Compound & Space group & System & Functional & Remark & Result \\
\hline
RbKHgSb & P-3m1, No. 164 & - & PBEsol & - & calculated band gap 0.00 eV \\
Tl4As2O7 & C2/c, No. 15 & - & r²SCAN+rVV10 & - & net moment 0.00 μB per atom \\
Ba3AgTa2O9 & C2/m, No. 12 & - & r2SCAN & - & mean electron mass 2.10 electron masses \\
SnTe3O8 & Ia-3 & self-trapped hole & r2SCAN & - & trapping energy 0.71 eV; level above valence band 1.60 eV; distortion energy 0.89 eV \\
TaCo2B4 & Immm, No. 71 & - & HSE06 & - & lowest optical phonon at the zone centre (negative if imaginary) 174.5 cm⁻¹ \\
K2Mg2AsP & P4mm, No. 99 & Al atom occupying a Mg lattice site (AlMg) & HSE06 & - & transition level above valence band (+1/0) 2.24 eV; transition level below conduction band (+1/0) 0.03 eV \\
tetragonal InGaAs2(112) [zincblende (110)]/chalcopyrite CuAlTe2(110) interface, lattice match 2 & - & - & r²SCAN+rVV10 with dielectric-dependent hybrid r²SCAN band edges & not checked against measurements & valence offset (film less substrate) 0.06 eV; conduction offset (film less substrate) -1.58 eV \\
InSe/Mo0.5W0.5S2 van der Waals heterostructure & - & - & r²SCAN+rVV10 & - & binding energy 14.4 meV/Å²; spacing 3.45 Å; interface dipole 0.0149 eV \\